Calculated properties

r2SCAN+U run on ZnFeF4 (space group Cmmm), at 300 K finished: phonon frequency below which 50% of the heat is carried = 83 1/cm, phonon frequency below which 90% of the heat is carried = 204 1/cm
r2SCAN+rVV10 run on In8SbAs7 (space group No. 216), at 300 kelvin finished: phonon frequency below which 50% of the heat is carried = 29 1/cm, phonon frequency below which 90% of the heat is carried = 76 1/cm
r2SCAN+U run on TiMnSr4O8 (space group No. 65), at 300 kelvin finished: phonon frequency below which 50% of the heat is carried = 74 1/cm, phonon frequency below which 90% of the heat is carried = 293 1/cm
r2SCAN+rVV10 run on SnSc2K2S6 (space group No. 12), at 300 kelvin finished: phonon frequency below which 50% of the heat is carried = 51 1/cm, phonon frequency below which 90% of the heat is carried = 181 1/cm